{"compound": "Sb3AlAs4", "space_group": "Pmm2", "method": "DFT-PBE", "cell volume V [Å³]": 203.2, "number of atoms in the cell": 8, "volume per atom [Å³]": 25.40}
{"compound": "Rb2RhF6", "space_group": "P-3m1", "method": "DFT (r2SCAN)", "unit cell volume (9 atoms) [Å³]": 144.7}
{"compound": "TlCuSe2", "space_group": "I-42d", "method": "DFT (LDA)", "unit cell volume (16 atoms) [Å³]": 388.0}
{"compound": "CsBeCl3", "space_group": "R3m", "method": "r2SCAN+rVV10", "unit-cell volume (hexagonal axes) [Å³]": 423.4, "number of atoms in the cell": 15}
{"compound": "Ra3Y4O9", "space_group": "R32", "method": "r2SCAN+rVV10", "volume of the unit cell (hexagonal axes) [Å³]": 831.8, "number of formula units Z": 3}
{"compound": "Ti4RuAu", "space_group": "P4/mmm", "method": "MACE-MPA-0 (machine-learned potential)", "unit cell volume (Z = 1) [Å³]": 97.26}
{"compound": "Ga4NP2Sb", "space_group": "Pmm2", "method": "rev-vdW-DF2", "conventional cell volume (8 atoms) [Å³]": 159.1}
{"compound": "antimony tritelluride (Sb2Te3)", "space_group": "R-3m", "method": "PBE+D3(BJ)", "volume of the unit cell (hexagonal axes) [Å³]": 472.1, "number of atoms in the cell": 15, "volume per atom [Å³]": 31.47}
{"compound": "ordered BaS0.5Te0.5", "space_group": "R-3m", "method": "PET-OMAD-S (machine-learned potential)", "conventional cell volume (hexagonal axes) [Å³]": 438.3, "number of atoms in the cell": 12}
{"compound": "Mg6Pt5Ag", "space_group": "P2/m", "method": "r2SCAN+D3(BJ)", "volume of the conventional unit cell [Å³]": 185.6, "number of atoms in the cell": 12, "volume per atom [Å³]": 15.46}
{"compound": "BaPb3S2O10", "space_group": "Cm", "method": "PW91", "cell volume [Å³]": 548.6, "number of atoms in the cell": 32, "volume per atom [Å³]": 17.14}
{"compound": "Li4PuO4", "space_group": "C2/m", "method": "DFT (r2SCAN)", "unit cell volume (Z = 2) [Å³]": 210.8, "volume per atom [Å³]": 11.71}
{"compound": "MgCdS2", "space_group": "P3m1", "method": "DFT (LDA)", "cell volume V [Å³]": 91.46, "number of formula units Z": 1}
{"compound": "BaSnS3", "space_group": "Pnma", "method": "r2SCAN+rVV10", "unit cell volume [Å³]": 488.6, "number of atoms in the cell": 20, "volume per atom [Å³]": 24.43}
{"compound": "Rh4CuNiAl6", "space_group": "C2/m", "method": "HISS", "unit-cell volume [Å³]": 308.2, "number of atoms in the cell": 24}
{"compound": "ordered Hf0.5Zr0.5O2", "space_group": "Pmmn", "method": "DFT-PBE", "unit cell volume (12 atoms) [Å³]": 137.3}